DFT results

Q: What does DFT (PBEsol) give for KTlAl2H8 in Cmmm?
A: The lowest optical phonon at the zone centre (negative if imaginary) is 16.27 cm⁻¹.

Task: estimate the r2SCAN meta-GGA result for C3H7O3Br in P1, no. 1.
Answer: net moment 0.0 μB per atom

Task: estimate the r²SCAN+D4 result for C2H4N3S2Cl in P-1.
Answer: theoretical least direct gap 2.73 eV

Q: What does r2SCAN meta-GGA give for NaCuSn4Te5 in I-4?
A: The mean electron mass is 0.27 electron masses.

Q: What does r2SCAN meta-GGA give for Cu3S2 in P63/mmc?
A: The volume is 16 Å³ per atom.

Task: estimate the WC result for TiNbCu2 in Pmm2, no. 25 (at 4 GPa).
Answer: density of states within about 0.2 eV of the Fermi level 0.707 states/eV per atom and mean Fermi velocity 3.869 10⁵ m/s

Task: estimate the r2SCAN meta-GGA result for Cu2ZnTiTe4 in Pmn21.
Answer: density 5.65 g/cm³, energy above competing phases 123 meV/atom and cohesive energy 3.27 eV/atom

Q: What does PBE+rVV10L give for 2H-stannic sulfide (-1% biaxial strain in the (0001) plane)?
A: The theoretical band gap is 1.4 eV.
In experiments on unstrained SnS2 (hexagonal, P-3m1), the band gap is 2.3 eV.

Q: What does PBE+D3(BJ) give for a free-standing 2D crystal of gamma-indium(II) selenide in R3m, no. 160 (3 layers)?
A: The cleavage energy is 0.3 J/m².

Task: estimate the HSE06 hybrid DFT result for Lu2MgS4 in Pnma, no. 62.
Answer: theoretical band gap 3.5 eV

Task: estimate the G₀W₀@r²SCAN (with r²SCAN's spin-orbit coupling added) result for Sr2AsBr in R-3m, no. 166.
Answer: theoretical least direct gap by G0W0 with spin-orbit coupling 2.53 eV and theoretical excess of the least direct gap over the band gap by G0W0 with spin-orbit coupling 0.03 eV

Q: What does r2SCAN meta-GGA give for BaBiF5 in P4/nmm, no. 129?
A: The volume is 15 Å³ per atom.

Q: What does r2SCAN meta-GGA give for Ni2GaAl2Si in P-4m2, no. 115?
A: The share of sunlight that a flat surface absorbs is 29 %, the plasmonic quality −ε1/ε2 at 633 nm is 1.47, the reflectance at 633 nm is 67 % and the transmittance of daylight through a film 10 nm thick is 56 %.

Q: What does DFT (PBE) give for ZrV4N5 in R-3m?
A: The shear modulus is 146 GPa and the Young's modulus is 370 GPa.

Q: What does r2SCAN meta-GGA give for Ti4Nb2HgSn in Pmmm, no. 47?
A: The energy of formation is -0.2 eV per atom.

Q: What does r²SCAN+rVV10 give for SbPSe3 in R3m, no. 160?
A: The net moment is 0.0 μB per atom.

Q: What does PET-OMat-S (machine-learned potential) give for Ba2CaN2 in I4/mmm, no. 139?
A: The lowest optical phonon at the zone centre (negative if imaginary) is -103.7 cm⁻¹.

Task: estimate the LDA (VWN) result for ordered PdGe0.5Si0.5 in P4/mmm, no. 123.
Answer: density of states within about 0.2 eV of the Fermi level 0.482 states/eV per atom and mean Fermi velocity 6.630 10⁵ m/s

Q: What does VASP (PBEsol) give for a 4H-SiC crystal grown in hydrogen (10^−1 bar, 2030 °C, anion share 1) with Al incorporated at 10^20.08 cm⁻³ (remark: hydrogen from H2 or its compound with the anion, whichever gives it the lower chemical potential)?
A: The log10 of the holes per cm³ is 19.53, the acceptor level is 0.160 eV, the log10 of the compensating charge per cm³ is 15.8 and the supersaturation is -0.473 eV.

Q: What does r²SCAN+rVV10 give for SrPd3S4 in Pm-3n, no. 223?
A: The net moment is 0.0 μB per atom.

Task: estimate the r2SCAN meta-GGA result for KTmS2 in R-3m, no. 166.
Answer: energy of formation -2.2 eV per atom

Q: What does r2SCAN meta-GGA give for BaNb4O5F in P4/mmm?
A: The logarithmic mean energy of the phonons that couple in r2SCAN is 28.9 meV and the product of λ and the phonons' mean square energy in r2SCAN is 392 meV².

Q: What does r²SCAN+rVV10 give for cubic perovskite cesium strontium chloride?
A: The density is 3.05 g/cm³, the energy above competing phases is 36 meV/atom and the cohesive energy is 4.01 eV/atom.

Q: What does DFT (PBE) give for caesium calcium chloride in Cmcm, no. 63?
A: The volume is 32 Å³ per atom.